AlSc2Si2 (No. 127) by r2SCAN -> conventional cell volume 173.3 Å³, number of atoms in the cell 10, volume per atom 17.33 Å³